Calculated properties

WAl2 in Cmcm by r²SCAN (remark: metallic, and in good metals electrons carry most of the heat) → electronic thermal conductivity by Wiedemann Franz at 300 K 23 W/(m K), bulk over shear modulus 1.51, longitudinal sound speed 6.05 km/s, transverse sound speed 3.59 km/s, mean sound speed 3.97 km/s, Debye temperature 480 K, minimum lattice thermal conductivity 1.2 W/(m K)
cubic VSi in P2_13 by r²SCAN (remark: metallic, and in good metals electrons carry most of the heat) → electronic thermal conductivity by Wiedemann Franz at 300 K 25 W/(m K), bulk over shear modulus 2.22, longitudinal sound speed 7.77 km/s, transverse sound speed 4.13 km/s, mean sound speed 4.61 km/s, Debye temperature 583 K, minimum lattice thermal conductivity 1.6 W/(m K)
L12 TiRh3 by r²SCAN (remark: metallic, and in good metals electrons carry most of the heat) → electronic thermal conductivity by Wiedemann Franz at 300 K 61 W/(m K), bulk over shear modulus 1.81, longitudinal sound speed 6.43 km/s, transverse sound speed 3.63 km/s, mean sound speed 4.03 km/s, Debye temperature 499 K, minimum lattice thermal conductivity 1.3 W/(m K) [experiment: Debye temperature = 526 K (calorimetric)]
NiPd3Si4 in P21/m, at 300 K by r²SCAN (remark: metallic, and in good metals electrons carry most of the heat; the lattice part leaves out scattering by electrons, so may be too high) → electronic thermal conductivity by Wiedemann Franz at 300 K 44 W/(m K), lattice thermal conductivity (a) 5.5 W/(m K), lattice thermal conductivity (b) 4.5 W/(m K), lattice thermal conductivity (c) 4.5 W/(m K)
hexagonal close-packed Re, T/K = 300 by r²SCAN (remark: metallic, and in good metals electrons carry most of the heat; the lattice part leaves out scattering by electrons, so may be too high) → electronic thermal conductivity by Wiedemann Franz at 300 K 49 W/(m K), lattice thermal conductivity 55 W/(m K), isotopically pure lattice thermal conductivity 57 W/(m K), lattice thermal conductivity in 100 nm grains 30 W/(m K), lattice thermal diffusivity 20 mm²/s, isochoric heat capacity 2.71 MJ/(m³ K), heat capacity weighted anharmonic linewidth percent of frequency 0.30 [experiment: thermal conductivity = 46 W/(m K) (298 to 500 K, approximate value)]
ScPt6Zn in P4/mmm by r²SCAN (remark: metallic, and in good metals electrons carry most of the heat) → electronic thermal conductivity by Wiedemann Franz at 300 K 40 W/(m K), bulk over shear modulus 2.52, longitudinal sound speed 4.46 km/s, transverse sound speed 2.27 km/s, mean sound speed 2.54 km/s, Debye temperature 305 K, minimum lattice thermal conductivity 0.81 W/(m K)
tetragonal Ti3Si in I4/mmm by r²SCAN (remark: metallic, and in good metals electrons carry most of the heat) → electronic thermal conductivity by Wiedemann Franz at 300 K 17 W/(m K), bulk over shear modulus 1.84, longitudinal sound speed 7.22 km/s, transverse sound speed 4.05 km/s, mean sound speed 4.51 km/s, Debye temperature 537 K, minimum lattice thermal conductivity 1.4 W/(m K)
hexagonal La2PdPtP2 in P-6m2 by r²SCAN (remark: metallic, and in good metals electrons carry most of the heat) → electronic thermal conductivity by Wiedemann Franz at 300 K 15 W/(m K), bulk over shear modulus 2.39, longitudinal sound speed 4.63 km/s, transverse sound speed 2.40 km/s, mean sound speed 2.69 km/s, Debye temperature 289 K, minimum lattice thermal conductivity 0.69 W/(m K)
tetragonal TaMo4 in I4/mmm by r²SCAN (remark: metallic, and in good metals electrons carry most of the heat) → electronic thermal conductivity by Wiedemann Franz at 300 K 150 W/(m K), bulk over shear modulus 2.14, longitudinal sound speed 6.02 km/s, transverse sound speed 3.23 km/s, mean sound speed 3.61 km/s, Debye temperature 426 K, minimum lattice thermal conductivity 1.1 W/(m K)
Pd7ZnP2 in I4/mmm by r²SCAN (remark: metallic, and in good metals electrons carry most of the heat) → electronic thermal conductivity by Wiedemann Franz at 300 K (PBEsol) 47 W/(m K), bulk over shear modulus 3.28, longitudinal sound speed 4.98 km/s, transverse sound speed 2.32 km/s, mean sound speed 2.61 km/s, Debye temperature 316 K, minimum lattice thermal conductivity 0.88 W/(m K)
orthorhombic Ho2NiGe6 in Amm2 by r²SCAN (remark: metallic, and in good metals electrons carry most of the heat) → electronic thermal conductivity by Wiedemann Franz at 300 K 19 W/(m K), bulk over shear modulus 1.45, longitudinal sound speed 4.71 km/s, transverse sound speed 2.82 km/s, mean sound speed 3.12 km/s, Debye temperature 349 K, minimum lattice thermal conductivity 0.81 W/(m K)
A15 Mo3Sn in Pm-3n by r²SCAN (remark: metallic, and in good metals electrons carry most of the heat) → electronic thermal conductivity by Wiedemann Franz at 300 K 41 W/(m K), bulk over shear modulus 2.08, longitudinal sound speed 6.08 km/s, transverse sound speed 3.29 km/s, mean sound speed 3.67 km/s, Debye temperature 430 K, minimum lattice thermal conductivity 1.1 W/(m K)